Computed values

A15 Ta3Sb | PBE | unit-cell volume 148.6 Å³ | number of formula units Z 2
CoPd5Pt6 [Immm] | r2SCAN | unit-cell volume 356.6 Å³ | number of atoms in the cell 24
MgZnGeSb2 [P-6m2] | LDA | unit-cell volume 256.0 Å³ | number of atoms in the cell 10
lithium niobium oxide (Li2Nb4O11) [Cc] | HSE06 | unit-cell volume (68 atoms) 823.5 Å³ | volume per atom 12.11 Å³
Bi4Sb2Se3 [P-3m1] | r2SCAN+D3(BJ) | unit-cell volume (Z = 1) 270.7 Å³
wurtsalt ZnZrN2 [P3m1] | SCAN | unit-cell volume (Z = 1) 49.00 Å³
NiAs-type ScTe [P63/mmc] | PBEsol | unit-cell volume 97.81 Å³ | number of atoms in the cell 4 | volume per atom 24.45 Å³
Cd2Hg3S3Se2 [R-3m] | r2SCAN | unit-cell volume (hexagonal axes) 658.3 Å³ | number of formula units Z 3
beta-trisilicon tetranitride [P6_3/m] | PET-OMat-S (machine-learned potential) | unit-cell volume (Z = 2) 148.6 Å³
intermetallic Sc4CoNi2 [R-3m] | r2SCAN | unit-cell volume (hexagonal axes) 365.2 Å³ | number of formula units Z 3
zirconium monosilicide (ZrSi) [P2_1/m] | PET-MAD-S 1.6 (machine-learned potential) | unit-cell volume (4 atoms) 70.77 Å³
MgZn8GeF20 [C2/m] | HSE06 | unit-cell volume (60 atoms) 723.6 Å³ | volume per atom 12.06 Å³
Na2CdSTe [P3m1] | SOGGA | unit-cell volume (5 atoms) 126.8 Å³
sodium nickel oxide (Na2Ni3O6) [C2/m] | r2SCAN+U | unit-cell volume 227.9 Å³ | number of atoms in the cell 22
Zn3CdO4 [P-43m] | WC | unit-cell volume 102.3 Å³ | number of formula units Z 1
titanium iron silicide (TiFe2Si) [Fm-3m] | SCAN | unit-cell volume (16 atoms) 178.5 Å³
lead tantalum oxide (Pb3Ta4O13) [R3m] | r2SCAN+rVV10 | unit-cell volume (hexagonal axes, Z = 3) 879.6 Å³ | volume per atom 14.66 Å³
TiSiC2 [P-4m2] | SCAN+rVV10 | unit-cell volume (Z = 1) 46.75 Å³
thallous telluride (Tl2Te) [C2/c] | vdW-DF-cx | unit-cell volume (Z = 44) 4261 Å³
WTeO6 [R-3] | PBEsol | unit-cell volume (hexagonal axes) 294.4 Å³ | number of formula units Z 3
NiPd3Au4 [I4/mmm] | r2SCAN | unit-cell volume (16 atoms) 252.2 Å³ | volume per atom 15.76 Å³
intermetallic Ag6ZnIn2 [Cmcm] | r2SCAN | unit-cell volume (Z = 4) 649.4 Å³ | volume per atom 18.04 Å³
cobalt copper carbide (Co4CuC4) [P-3m1] | r2SCAN | unit-cell volume (Z = 1) 84.87 Å³ | volume per atom 9.430 Å³
intermetallic MgLa2Ga3 [P4/mmm] | r2SCAN | unit-cell volume (Z = 1) 142.4 Å³